First-principles data

P42/mnm TaO2(110) on P63mc CdS(10-10) was studied in r²SCAN+rVV10 (remark: this method failed a lab check: work of separation), where its work of separation equals 1.09 J/m².
Within r²SCAN, tetragonal V2Cr3Si in P42/mmc, no. 131 is found to have a cell volume per atom of 12 A^3/atom.
Within r²SCAN+rVV10, orthorhombic RbK2InSb2 in Ibam, no. 72 is found to have a cell volume per atom of 41 A^3/atom.
Within r²SCAN, tetragonal Fe2NbIn in P4/mmm, no. 123 is found to have a B_0 of 134 GPa.
hexagonal CaZrAu2Ga2 in P-6m2, no. 187 was studied in r²SCAN, where its absorption cross section per unit volume of a small sphere in water from 400 to 700 nm equals 12 μm²/μm³ and its absorption cross section per unit volume of a small sphere in water from 700 to 1350 nm equals 4.3 μm²/μm³.
Within r²SCAN, tetragonal AgMg2InO4 in I-42m, no. 121 (remark: doubtful) is found to have a hole effective mass m_h* harmonically averaged over directions of 2.232 m_e.
monoclinic SbSF in P21/c, no. 14 was studied in r²SCAN+rVV10, where its B_0 equals 17 GPa.
Within r²SCAN+rVV10, a-Ga37.2Hf2.4O60.5 (remark: a learned potential made the glass; this method failed its lab check; its conductivities tend to be low) is found to have an Allen-Feldman thermal conductivity at 300 K of 0.903 W m⁻¹ K⁻¹ and a thermal diffusivity D at T = 300 K of 0.346 mm²/s.
LaPd7O12 in Im-3 was studied in r²SCAN, where its magnetic moment equals 0.1 μ_B/atom.
Within r²SCAN+rVV10 with HSE06 band edges, Sm vacancy in CsSmSiS4 in P212121 (remark: further charges may be stable; 4f levels left out) is found to have an ε(+1/+2) − E_v of 0.25 eV, an E_c − ε(+1/+2) of 3.57 eV, an ε(-1/+1) − E_v of 1.05 eV, an E_c − ε(-1/+1) of 2.77 eV, an ε(-3/-1) − E_v of 2.17 eV and an E_c − ε(-3/-1) of 1.65 eV.
Ba vacancy in Ba2InTaO6 in Fm-3m (in the growth that favours it most) was studied in r²SCAN with HSE06 band edges (remark: further charges may be stable), where its formation energy (charge +2, Fermi level at VBM) equals 3.81 eV, its formation energy (charge 0, Fermi level at VBM) equals 4.56 eV, its formation energy (charge -1, Fermi level at VBM) equals 4.75 eV and its formation energy (charge -2, Fermi level at VBM) equals 5.54 eV.
Within HSE06+SOC, tetragonal K5Te3 in I4/m, no. 87 is found to have an intrinsic conductivity normalised by the relaxation time τ at 600 K of 0.045 ×10¹⁸ per Ω m s and an intrinsic conductivity normalised by the relaxation time τ at 900 K of 0.67 ×10¹⁸ per Ω m s.
Pd14AgZn in Amm2 was studied in r²SCAN, where its formation enthalpy equals -0.1 eV per atom.
Within r²SCAN, orthorhombic Ti3NbSn2 in Cmmm, no. 65 is found to have an avg. Bader charge (Ti) of 0.93 e, an avg. Bader charge (Nb) of -0.23 e and an avg. Bader charge (Sn) of -1.28 e.
monoclinic GaAl6N3As4 in C2/m, no. 12 was studied in HSE06, where its theoretical electronic band gap equals 0.0 eV.
Within r²SCAN, monoclinic LaYW2C3 in Cm, no. 8 is found to have a C11 of 278 GPa, a C12 of 113 GPa, a C13 of 117 GPa, a C22 of 243 GPa, a C23 of 71.9 GPa and a C33 of 339 GPa.
Within HSE06, Ba(BF4)2 in C2/m is found to have a theoretical smallest valence-to-conduction band separation at the same k-point of 10.77 eV.
Within r²SCAN, La2Mg4RhPd in Amm2 is found to have a C44 of 16.7 GPa, a C55 of 31.4 GPa and a C66 of 46.3 GPa.
Within r²SCAN, orthorhombic CaWON2 in Pmc21, no. 26 is found to have an energy separation between the two highest valence bands of 0.00 eV.
cubic zirconium oxide sulfide was studied in r²SCAN, where its powder d_eff equals 19.7 pm/V, its maximum SHG coefficient d for parallel pump and harmonic polarizations equals 26.9 pm/V, its n equals 2.647 and its Miller δ equals 0.091 pm/V.
Within r²SCAN, monoclinic Ga4Te5S in Cm, no. 8 is found to have a formation enthalpy of -0.5 eV per atom.
hexagonal Nb2In2N in P63/mmc, no. 194 (spin-orbit: if heavy) was studied in isotropic Eliashberg theory in r²SCAN, where its superconducting critical temperature T_c from the isotropic Eliashberg equations equals 10.4 K.
Within r²SCAN+rVV10, monoclinic C4H10SeSn in P21/c, no. 14 is found to have a shortest C–H distance of 1.09 Å, a shortest C–Se distance of 1.95 Å and a shortest Sn–C distance of 2.15 Å.
Within r²SCAN, hexagonal Sc3Au2Al3 in P-62m, no. 189 is found to have a shortest Sc–Au distance of 2.78 Å and a shortest Au–Al distance of 2.84 Å.
Within r²SCAN, tetragonal ZrTi2Nb in P4/mmm, no. 123 is found to have a volume scaling exponent of the magnetic moment of 1.54 and a modulus of hydrostatic compression of 108 GPa.
Within r²SCAN, tetragonal V5MoCr4 in P4/mmm, no. 123 is found to have a theoretical electronic band gap of 0.0 eV.
monoclinic Hg4SSe2Te in P2/m, no. 10 was studied in PET-MAD-S 1.6 (machine-learned potential), where its lowest optical-branch frequency at the BZ center (negative for an imaginary mode) equals -107.1 1/cm.
Within r²SCAN, monoclinic Sc2CuZn2 in C2/m, no. 12 is found to have a C44 of 73.9 GPa, a C55 of 55.8 GPa, a C66 of 5.8 GPa, a C15 of -9.0 GPa, a C25 of 5.2 GPa and a C35 of 0.8 GPa.
tetragonal LiBe2GaTe4 in I-42m, no. 121 was studied in HSEsol, where its theoretical electronic band gap equals 2.0 eV.
Within r²SCAN, hexagonal Ir2Zn3Sn2 in P63/mmc, no. 194 is found to have a mean atoms-in-molecules (AIM) basin volume for Ir of 22.7 Å^3, a mean atoms-in-molecules (AIM) basin volume for Zn of 13.0 Å^3 and a mean atoms-in-molecules (AIM) basin volume for Sn of 19.6 Å^3.
YBCO-124 (Ba2YCu4O8) was studied in SCAN, where its Cu spin magnetic moment m_s equals 0.54 Bohr magnetons.
Within r²SCAN, orthorhombic ScOsB2 in Pnma, no. 62 is found to have a C11 of 408 GPa, a C12 of 93.4 GPa, a C13 of 158 GPa, a C22 of 471 GPa, a C23 of 193 GPa and a C33 of 408 GPa.